Calculated properties

Ba2MgMoO6 in Fm-3m by r2SCAN → unit cell volume 530.5 Å³, number of formula units Z 4
LiMgAl4 in F-43m by OFR2 → volume of the unit cell 437.1 Å³, number of atoms in the cell 24, volume per atom 18.21 Å³
Pb2TeCl2 in R-3m by vdW-DF3-opt2 → unit cell volume (hexagonal axes, Z = 3) 477.9 Å³
GaScN2 in Cm by MACE-MPA-0+D3(BJ) (machine-learned potential) → unit-cell volume 202.6 Å³, number of atoms in the cell 16
FeSn4 in I4/mmm by r2SCAN → unit-cell volume (Z = 2) 240.2 Å³
In6Ga2TeSe5S2 in Cm by rev-vdW-DF2 → unit cell volume 915.4 Å³, number of atoms in the cell 32, volume per atom 28.61 Å³
PbBi8Sb4As3 in R3m by r2SCAN+rVV10 → unit cell volume (hexagonal axes) 1515 Å³, number of formula units Z 3
Mo5NiGe2 in I4/mcm by r2SCAN → volume of the unit cell (32 atoms) 465.0 Å³